Calculated properties

GaZnRuIr (F4̄3m) was studied in PBEsol+DMFT, where its electronic heat capacity coefficient equals 11.160 mJ/(mol K²).

Ag (Pnnm) was studied in r2SCAN, harmonic, where its upper edge divided by lower edge of the lowest-frequency gap in the r2SCAN phonon spectrum (set to 1 without a gap) equals 1.04, its zero-point energy (r2SCAN) equals 19.4 meV per atom and its lattice vibrational entropy (r2SCAN, T = 298 K) equals 44.5 J/(mol K). Experimentally, Ag (native silver, Fm-3m) has a standard entropy of 42.55 J/(mol K) (298 K).

Within r²SCAN, AlLaGe₂ (P3̄m1) is found to have a hull distance of 5 meV per atom, an atomisation energy per atom of 4.45 eV per atom, an electronic DOS g(EF) of 0.38 per eV per atom, a Sommerfeld parameter γ from the bare DOS at EF of 3.60 mJ/(mol K²) and a ρ of 5.60 g/cm^3.

AuNb₃Ta₃ (P1̄) was studied in r²SCAN, where its hull distance equals 50 meV per atom, its atomisation energy per atom equals 6.70 eV per atom, its electronic DOS g(EF) equals 0.85 per eV per atom, its Sommerfeld parameter γ from the bare DOS at EF equals 14.00 mJ/(mol K²), its ρ equals 13.58 g/cm^3 and its energy of formation including the spin-orbit interaction equals -0.056 eV per atom.

Within r²SCAN, CaY2Si2S8 (Cc) is found to have a molar heat capacity at constant volume at 50 K of 72 J/(mol K), a molar heat capacity at constant volume at 100 K of 161 J/(mol K), a molar heat capacity at constant volume at 200 K of 247 J/(mol K), a molar heat capacity at constant volume at 298 K of 282 J/(mol K), a molar heat capacity at constant volume at 600 K of 312 J/(mol K) and a molar heat capacity at constant volume at 1000 K of 320 J/(mol K).

Within r²SCAN, Au₃Ni (I4/mmm) is found to have a hull distance of 97 meV per atom, an atomisation energy per atom of 3.63 eV per atom, an electronic DOS g(EF) of 0.39 per eV per atom, a Sommerfeld parameter γ from the bare DOS at EF of 3.68 mJ/(mol K²), a ρ of 17.02 g/cm^3 and an energy of formation including the spin-orbit interaction of 0.079 eV per atom.

MgK₆Cl₈ (Fm3̄m) was studied in r2SCAN, harmonic, where its upper edge divided by lower edge of the lowest-frequency gap in the r2SCAN phonon spectrum (set to 1 without a gap) equals 1.14, its zero-point energy (r2SCAN) equals 24.7 meV per atom and its lattice vibrational entropy (r2SCAN, T = 298 K) equals 580 J/(mol K).

Within PBEsol+DMFT, Sn₂TiSe₆ (P3̄1m) is found to have an electronic heat capacity coefficient of 2.070 mJ/(mol K²).

Within PET-MAD, anharmonic (SCPH), at 300 K, on a structure that the potential relaxed and DFT didn't, Na2Au2Sn (C2/c) (temperature: 300) is found to have a SCPH atomic volume at room temperature using a machine learning interatomic potential of 24.05 Å³/atom and a SCPH vibrational entropy S_vib at room temperature (MLIP) of 226.5 J/(mol K).

Within r²SCAN, InRhGd (P6̄2m) is found to have a hull distance of 9 meV per atom, an atomisation energy per atom of 4.75 eV per atom, an electronic DOS g(EF) of 0.61 per eV per atom, a Sommerfeld parameter γ from the bare DOS at EF of 4.32 mJ/(mol K²) and a ρ of 9.67 g/cm^3.

Within r2SCAN+rVV10, Bi₂CaSe₄ (R3̄m) is found to have a molar heat capacity at constant volume at 50 K of 80.5 J/(mol K), a molar heat capacity at constant volume at 100 K of 135.8 J/(mol K), a molar heat capacity at constant volume at 200 K of 163.1 J/(mol K), a molar heat capacity at constant volume at 298 K of 169.4 J/(mol K), a molar heat capacity at constant volume at 600 K of 172.9 J/(mol K) and a molar heat capacity at constant volume at 1000 K of 174.3 J/(mol K).

PdSrP (P6₃/mmc) was studied in r²SCAN, where its hull distance equals 0.0 meV per atom, its atomisation energy per atom equals 4.21 eV per atom, its electronic DOS g(EF) equals 0.46 per eV per atom, its Sommerfeld parameter γ from the bare DOS at EF equals 3.24 mJ/(mol K²) and its ρ equals 5.65 g/cm^3.

Within PBEsol+DMFT, the (100) surface of LaCoBN (P4/nmm) (9.2 Å film) is found to have an electronic heat capacity coefficient of 3.248 mJ/(mol K²).

Within r²SCAN, Al₇PdBa₂ (P4̄m2) is found to have a hull distance of 63 meV per atom, an atomisation energy per atom of 3.70 eV per atom, an electronic DOS g(EF) of 0.45 per eV per atom, a Sommerfeld parameter γ from the bare DOS at EF of 10.6 mJ/(mol K²) and a ρ of 4.10 g/cm^3.

Within r²SCAN, Rh₂MgY₃ (Ibam) is found to have a hull distance of 88 meV per atom, an atomisation energy per atom of 4.74 eV per atom, an electronic DOS g(EF) of 0.46 per eV per atom, a Sommerfeld parameter γ from the bare DOS at EF of 6.42 mJ/(mol K²) and a ρ of 5.48 g/cm^3.

Gd2O2Se (P-3m1) was studied in r²SCAN, where its molar heat capacity at constant volume at 50 K equals 27.0 J/(mol K), its molar heat capacity at constant volume at 100 K equals 61.5 J/(mol K), its molar heat capacity at constant volume at 200 K equals 95.5 J/(mol K), its molar heat capacity at constant volume at 298 K equals 109.0 J/(mol K), its molar heat capacity at constant volume at 600 K equals 120.5 J/(mol K) and its molar heat capacity at constant volume at 1000 K equals 123.0 J/(mol K).

Pt₆Ni₂Mn (C2/m) was studied in r²SCAN, where its hull distance equals 45 meV per atom, its atomisation energy per atom equals 5.43 eV per atom, its electronic DOS g(EF) equals 0.66 per eV per atom, its Sommerfeld parameter γ from the bare DOS at EF equals 14.04 mJ/(mol K²), its ρ equals 17.36 g/cm^3 and its energy of formation including the spin-orbit interaction equals -0.241 eV per atom.

Within r²SCAN, LaRuIrP2 (I-4m2) is found to have a hull distance of 27 meV per atom, an atomisation energy per atom of 5.95 eV per atom, an electronic DOS g(EF) of 0.34 per eV per atom, a Sommerfeld parameter γ from the bare DOS at EF of 4.00 mJ/(mol K²), a ρ of 9.10 g/cm^3 and an energy of formation including the spin-orbit interaction of -1.121 eV per atom.

Within harmonic phonons (r2SCAN+rVV10, with PBEsol+U's Born charges), AlMnCl₆ (P1) is found to have an upper edge divided by lower edge of the lowest-frequency gap in the r2SCAN phonon spectrum (set to 1 without a gap) of 1.08, a zero-point energy (r2SCAN) of 38.8 meV per atom, a lattice vibrational entropy (r2SCAN, T = 298 K) of 237.6 J/(mol K) and a CV(298 K) from r2SCAN harmonic phonons of 180.8 J/(mol K).

PtCoO₂ (R3̄m) was studied in r2SCAN+U, where its molar heat capacity at constant volume at 50 K equals 9.6 J/(mol K), its molar heat capacity at constant volume at 100 K equals 25.6 J/(mol K), its molar heat capacity at constant volume at 200 K equals 50.8 J/(mol K), its molar heat capacity at constant volume at 298 K equals 68.8 J/(mol K), its molar heat capacity at constant volume at 600 K equals 89.6 J/(mol K) and its molar heat capacity at constant volume at 1000 K equals 96.0 J/(mol K).

Within PET-MAD, harmonic, at constant volume, on a structure that the potential relaxed and DFT didn't, HfAg₂O₃ (P6₃) is found to have a constant-volume heat capacity CV at 298 K (MLIP, harmonic approximation) of 123.6 J/(mol K).

Within r2SCAN+U, CuRhTeO6 (C2/c) is found to have a hull distance of 79 meV per atom, an electronic DOS g(EF) of 0.33 per eV per atom, a Sommerfeld parameter γ from the bare DOS at EF of 7.02 mJ/(mol K²), a ρ of 6.47 g/cm^3 and an energy of formation including the spin-orbit interaction of -0.950 eV per atom.

Within r2SCAN+U, Mn₄Cu₃BaO₁₂ (Im3̄) is found to have a hull distance of 94 meV per atom, an electronic DOS g(EF) of 0.12 per eV per atom, a Sommerfeld parameter γ from the bare DOS at EF of 5.6 mJ/(mol K²) and a ρ of 6.14 g/cm^3.

Within r²SCAN, TiNbCrIr (F-43m) is found to have a hull distance of 104 meV per atom, an atomisation energy per atom of 5.86 eV per atom, an electronic DOS g(EF) of 0.27 per eV per atom, a Sommerfeld parameter γ from the bare DOS at EF of 2.52 mJ/(mol K²), a ρ of 10.77 g/cm^3 and an energy of formation including the spin-orbit interaction of -0.431 eV per atom.